Computed values

When Y2MgZn3 (P-3m1) is calculated with DFT (r2SCAN), the real part of the dielectric constant at a wavelength of 633 nm is 0.96 and the optical dielectric constant (imaginary part, 633 nm) is 20.

When intermetallic Y3Cu4Au2 (#12) is calculated with DFT (r2SCAN), the real part of the dielectric constant at a wavelength of 633 nm is -13 and the optical dielectric constant (imaginary part, 633 nm) is 9.2.

We ran DFT (r2SCAN) on intermetallic NbZn3Al3 (#166) and found that its real part of the dielectric constant at a wavelength of 633 nm is 6.5 and its optical dielectric constant (imaginary part, 633 nm) is 12.

We ran DFT (r2SCAN) on NiCuZnGa (F-43m) and found that its real part of the dielectric constant at a wavelength of 633 nm is -3.1 and its optical dielectric constant (imaginary part, 633 nm) is 6.3.

We ran DFT (r2SCAN) on intermetallic WMo3 (#225) and found that its real part of the dielectric constant at a wavelength of 633 nm is 0.87 and its optical dielectric constant (imaginary part, 633 nm) is 28.

We ran DFT (r2SCAN) on intermetallic Ca3Mg2Ga4 (#12) and found that its real part of the dielectric constant at a wavelength of 633 nm is -1.8 and its optical dielectric constant (imaginary part, 633 nm) is 21.

We ran DFT (r2SCAN) on intermetallic MgNiAl9 (#194) and found that its real part of the dielectric constant at a wavelength of 633 nm is -18 and its optical dielectric constant (imaginary part, 633 nm) is 39.

When ZrAu2Zn3 (P6/mmm) is calculated with DFT (r2SCAN), the real part of the dielectric constant at a wavelength of 633 nm is -1.8 and the optical dielectric constant (imaginary part, 633 nm) is 16.